Computed values

crystal, space group, method, result
Ta2CoSi2, C2/m, LDA, shear modulus 121 GPa; Young's modulus 312 GPa
Ti9Se2, "Pbam, no. 55", r2SCAN, shear modulus 55.8 GPa; Young's modulus 145 GPa; ν 0.29; ρ 5.33 g cm⁻³; bulk modulus −V(∂P/∂V) 116 GPa; A_U 0.34
GaZnPt, "P4_2/mmc, no. 131", r2SCAN, shear modulus 14.3 GPa; Young's modulus 41.2 GPa; ν 0.45; ρ 10.6 g cm⁻³; bulk modulus −V(∂P/∂V) 127 GPa; A_U 0.47
GaPd2Sr5, "I4/mcm, no. 140", r2SCAN, shear modulus 15.8 GPa; Young's modulus 40.4 GPa; ν 0.28; ρ 4.60 g cm⁻³; bulk modulus −V(∂P/∂V) 30.1 GPa; A_U 0.33
Al2Ca2SrGe2, "Immm, no. 71", r2SCAN, shear modulus 38.4 GPa; Young's modulus 91.4 GPa; ν 0.19; ρ 3.36 g cm⁻³; bulk modulus −V(∂P/∂V) 48.5 GPa; A_U 0.16
MgLa8, "I4/mmm, no. 139", r2SCAN, shear modulus 11.3 GPa; Young's modulus 29.5 GPa; ν 0.30; ρ 5.90 g cm⁻³; bulk modulus −V(∂P/∂V) 25.0 GPa; A_U 3.0
SrFeGe2, P21/m, r2SCAN, shear modulus 28.9 GPa; Young's modulus 75.1 GPa; ν 0.30; ρ 5.71 g cm⁻³; bulk modulus −V(∂P/∂V) 61.6 GPa; A_U 1.3
MoTiSi, "Pnma, no. 62", r2SCAN, shear modulus 108 GPa; Young's modulus 274 GPa; ν 0.27; ρ 6.29 g cm⁻³; bulk modulus −V(∂P/∂V) 194 GPa; A_U 0.36
Zn4MgSr2Ge3, "P-4m2, no. 115", r2SCAN, shear modulus 41.5 GPa; Young's modulus 101 GPa; ν 0.22; ρ 5.48 g cm⁻³; bulk modulus −V(∂P/∂V) 59.5 GPa; A_U 0.01
AlCo3Si5, "C2/c, no. 15", r2SCAN, shear modulus 63 GPa; Young's modulus 169 GPa
Ag5CuO8, P-1, r2SCAN+U, shear modulus 32 GPa; Young's modulus 84 GPa
V2AgNaO4F4, "P2/c, no. 13", r2SCAN, shear modulus 23.7 GPa; Young's modulus 63.0 GPa; ν 0.33; ρ 4.19 g cm⁻³; bulk modulus −V(∂P/∂V) 58.5 GPa; A_U 1.3
PdBa6P2, "C2/m, no. 12", r2SCAN+rVV10, shear modulus 6.2 GPa; Young's modulus 16.2 GPa; ν 0.30; ρ 3.85 g cm⁻³; bulk modulus −V(∂P/∂V) 13.0 GPa; A_U 2.1
Ag3LiO2, "Ibam, no. 72", r2SCAN, shear modulus 21 GPa; Young's modulus 59 GPa
FeBaF4, "Cmc2_1, no. 36", r2SCAN+U, shear modulus 24 GPa; Young's modulus 64 GPa
Pd3Zn2O8, "C2/m, no. 12", r2SCAN+U, shear modulus 30 GPa; Young's modulus 85 GPa
Y5SiS5, "C2/m, no. 12", r2SCAN, shear modulus 49.0 GPa; Young's modulus 120 GPa; ν 0.23; ρ 3.99 g cm⁻³; bulk modulus −V(∂P/∂V) 73.3 GPa; A_U 0.61
AlMg3CaNa3F14, "R-3m, no. 166", r2SCAN, shear modulus 47.5 GPa; Young's modulus 118 GPa; ν 0.25; ρ 3.05 g cm⁻³; bulk modulus −V(∂P/∂V) 78.5 GPa; A_U 0.02
barium tantalum oxynitride, "P4/mmm, no. 123", r2SCAN, shear modulus 137 GPa; Young's modulus 336 GPa; ν 0.23; ρ 8.76 g cm⁻³; bulk modulus −V(∂P/∂V) 204 GPa; A_U 0.04
CuS2F, "C222_1, no. 20", r2SCAN+rVV10, shear modulus 23.7 GPa; Young's modulus 61.2 GPa; ν 0.29; ρ 3.87 g cm⁻³; bulk modulus −V(∂P/∂V) 30.9 GPa; A_U 5.8
Pt8Ge, I4/mmm, r2SCAN, shear modulus 47.7 GPa; Young's modulus 135 GPa; ν 0.41; ρ 19.8 g cm⁻³; bulk modulus −V(∂P/∂V) 255 GPa; A_U 1.1
GaPt2Y, "P6_3/mmc, no. 194", r2SCAN, shear modulus 47.0 GPa; Young's modulus 127 GPa; ν 0.35; ρ 12.2 g cm⁻³; bulk modulus −V(∂P/∂V) 140 GPa; A_U 0.28
ZnCu2Ni, "Pmm2, no. 25", r2SCAN, shear modulus 64.3 GPa; Young's modulus 171 GPa; ν 0.33; ρ 9.03 g cm⁻³; bulk modulus −V(∂P/∂V) 165 GPa; A_U 1.6
ScLa2Si2, "P4/mbm, no. 127", r2SCAN, shear modulus 48 GPa; Young's modulus 118 GPa